## Nb5Ga2Sb (space group I4/mcm), (102) surface
r2SCAN results
surface energy σ: 2.19 J/m^2

## hP12-WB2
vdW-DF2 results
isotropic modulus of rigidity: 189 GPa
aggregate Young's modulus: 465 GPa
isotropic Poisson's ratio: 0.231
elastic stiffness constant C11: 537 GPa
elastic stiffness constant C12: 130 GPa
elastic stiffness constant C13: 178 GPa